DFT results

crystal & symmetry & functional & heat of formation [eV atom⁻¹] \\
\hline
MgCdZn$_{2}$SeS$_{3}$ & Cm & r2SCAN & -1.07 \\
Ca$_{3}$Mn$_{3}$(AsO$_{4}$)$_{4}$ & P2$_{1}$/c & r²SCAN+U & -2.20 \\
CsK$_{2}$Br$_{3}$ & P$\bar{3}$m1 & PBEsol & -1.86 \\
hafnium monosulfide & F$\bar{4}$3m & MACE-MPA-0 (machine-learned potential) & -0.87 \\